Computed values

| Compound | Symmetry | Method | Remark | K/μ | Speed of longitudinal sound waves [km/s] | Transverse sound velocity [km/s] | Mean sound velocity vm [km/s] | TD [K] | Minimum phonon thermal conductivity [W/(m K)] |
|---|---|---|---|---|---|---|---|---|---|
| Ga2AuMgLa | Imm2 | DFT-r2SCAN | metallic, and in good metals electrons carry most of the heat | 1.93 | 4.13 | 2.29 | 2.55 | 273 | 0.63 |
| Gd3NbO7 | Cmcm | DFT-r2SCAN | - | 1.71 | 5.86 | 3.36 | 3.73 | 467 | 1.2 |
| SnScLa2O | P4/mmm | DFT-r2SCAN | metallic, and in good metals electrons carry most of the heat | 2.08 | 4.23 | 2.29 | 2.56 | 265 | 0.60 |
| Fe3F8·2H2O | P-1 | r²SCAN+U | - | 1.54 | 5.36 | 3.16 | 3.50 | 471 | 1.3 |
| GaRuSc2 | P4/mmm | DFT-r2SCAN | metallic, and in good metals electrons carry most of the heat | 1.81 | 5.64 | 3.18 | 3.54 | 405 | 0.99 |
| InFe2Y2 | Cmmm | DFT-r2SCAN | metallic, and in good metals electrons carry most of the heat | 1.84 | 4.38 | 2.46 | 2.73 | 292 | 0.67 |
| Ca3In2P4 | Pnnm | DFT-r2SCAN | - | 1.51 | 5.34 | 3.17 | 3.51 | 362 | 0.78 |
| Nb3Mn2Al3 | Immm | DFT-r2SCAN | metallic, and in good metals electrons carry most of the heat | 2.40 | 5.58 | 2.89 | 3.23 | 383 | 1.0 |